crystal & symmetry & theory & result \\
\hline
Br3O9P5 & R3m & r²SCAN+D3 & volume of the conventional unit cell (hexagonal axes, Z = 3) 1006 Å³ \\
Ba3PbTa2O9 & P-3m1 & GGA-PBEsol & volume of the conventional unit cell (15 atoms) 235.2 Å³; volume per atom 15.68 Å³ \\
AlAuGa & F-43m & GGA-PBE & volume of the conventional unit cell 226.7 Å³; number of atoms in the cell 12 \\
Cs2O & R-3m & HISS+SOC & volume of the conventional unit cell (hexagonal axes) 659.8 Å³; number of formula units Z 6; volume per atom 36.65 Å³ \\
Pt3Se2 & P-1 & r²SCAN+rVV10 & volume of the conventional unit cell (Z = 12) 1091 Å³; volume per atom 18.18 Å³ \\
chalcopyrite CuGaTe2 & - & DFT-LDA & volume of the conventional unit cell 413.2 Å³; number of formula units Z 4 \\
beta′-AlNi2Ti & - & HSE06 hybrid DFT & volume of the conventional unit cell (16 atoms) 199.5 Å³ \\
Ca2CuNRh & P4/mmm & DFT-LDA & volume of the conventional unit cell 87.09 Å³; number of formula units Z 1 \\
Cu2HOs5Zn2 & P-3m1 & r2SCAN meta-GGA & volume of the conventional unit cell 256.4 Å³; number of atoms in the cell 20; volume per atom 12.82 Å³ \\
Al3CoNiPt & P4mm & HSE06 hybrid DFT & volume of the conventional unit cell 74.57 Å³; number of formula units Z 1 \\
CdMg & P3m1 & CHGNet 0.3.0 (machine-learned potential) & volume of the conventional unit cell 134.2 Å³; number of formula units Z 3; volume per atom 22.36 Å³ \\
rock-salt YS & Fm-3m & r2SCAN meta-GGA & volume of the conventional unit cell 168.5 Å³; number of formula units Z 4 \\